crystal	symmetry	case	method	remark	heat of solution from its element [eV]
tantalum nitride (Ta2N)	P-31m, no. 162	dilute Cu impurity	r2SCAN meta-GGA	it replaces Ta; with a chemical potential of -0.39 eV for the replaced atom	2.14
yttrium copper oxide (YCu6O8)	Fm-3m, no. 225	dilute Mo impurity	r2SCAN meta-GGA	it replaces Y; with a chemical potential of -8.09 eV for the replaced atom	-4.26